Simulation summary

Within r²SCAN, Ba3Al6Si2O16 (C2) is found to have a volume of the unit cell (Z = 2) of 810.5 Å³.
Within PBE+D3(BJ), AlAsInP (R3m) is found to have a volume of the unit cell (hexagonal axes) of 290.8 Å³, a number of formula units Z of 3 and a volume per atom of 24.23 Å³.
K2V2H3FCl4 (Fmmm) was studied in PBEsol, where its volume of the unit cell equals 874.5 Å³ and its number of formula units Z equals 4.
calcium metaborate (P2_1) was studied in r²SCAN, where its volume of the unit cell equals 251.2 Å³, its number of formula units Z equals 4 and its volume per atom equals 8.970 Å³.
AgInTe4Zn2 (I-42m) was studied in PET-MAD-S 1.6+D3(BJ) (machine-learned potential), where its volume of the unit cell (Z = 2) equals 489.4 Å³.
Within SevenNet-0 (machine-learned potential), beta-MoSi2 (P6422) is found to have a volume of the unit cell (Z = 3) of 122.0 Å³ and a volume per atom of 13.56 Å³.
CaS2Sn2SrTe2 (P2/m) was studied in PET-OMat-S (machine-learned potential), where its volume of the unit cell (8 atoms) equals 245.5 Å³.
AgPd2S4 (P2/m) was studied in PBEsol, where its volume of the unit cell (14 atoms) equals 261.8 Å³ and its volume per atom equals 18.70 Å³.
cubic strontium chloride was studied in B3LYP, where its volume of the unit cell equals 356.6 Å³ and its number of atoms in the cell equals 12.
Within HSE06, AlNiPtTi (F-43m) is found to have a volume of the unit cell (Z = 4) of 221.6 Å³ and a volume per atom of 13.85 Å³.
copper gallium sulfide (P3m1) was studied in PET-OMAD-S (machine-learned potential), where its volume of the unit cell equals 73.88 Å³, its number of formula units Z equals 1 and its volume per atom equals 18.47 Å³.
C12H4F4Cl2O2 (P-1) was studied in PET-MAD-S 1.6+D3(BJ) (machine-learned potential), where its volume of the unit cell equals 298.9 Å³ and its number of atoms in the cell equals 24.
Within PBE+D3(BJ), HfPtS4 (P2/m) is found to have a volume of the unit cell of 118.8 Å³, a number of atoms in the cell of 6 and a volume per atom of 19.80 Å³.
Within rev-vdW-DF2, InAlSe3 (Cmc21) is found to have a volume of the unit cell of 519.9 Å³ and a number of atoms in the cell of 20.
Ge2C (Imm2) was studied in GFN1-xTB (tight binding), where its volume of the unit cell equals 192.6 Å³ and its number of formula units Z equals 4.
Within LDA, NbReSSe3 (P3m1) is found to have a volume of the unit cell (6 atoms) of 115.7 Å³.
Within r²SCAN-L, Al2BGa2N5 (R3m) is found to have a volume of the unit cell (hexagonal axes) of 299.7 Å³ and a number of atoms in the cell of 30.
Within PBE+D3(BJ), As3Bi4SbSe6Te6 (Pm) is found to have a volume of the unit cell (20 atoms) of 561.4 Å³.
Ag3Bi3GaSc (P3m1) was studied in r²SCAN+rVV10, where its volume of the unit cell equals 1923 Å³ and its number of atoms in the cell equals 80.
Within HSE06+D3, Hf2S5TeZr (P1) is found to have a volume of the unit cell (9 atoms) of 223.0 Å³.
Ge3Ni8Si (Pmm2) was studied in MACE-MPA-0 (machine-learned potential), where its volume of the unit cell equals 139.8 Å³, its number of formula units Z equals 1 and its volume per atom equals 11.65 Å³.
Within rVV10, ordered RuCl1.5Br1.5 (Amm2) is found to have a volume of the unit cell of 393.4 Å³ and a number of atoms in the cell of 16.
Within SCAN+rVV10, Cd4PdSr (P-6m2) is found to have a volume of the unit cell of 137.2 Å³ and a number of formula units Z of 1.
Within r²SCAN, Sr3AgOsO6 (R-3c) is found to have a volume of the unit cell (hexagonal axes) of 952.4 Å³ and a number of formula units Z of 6.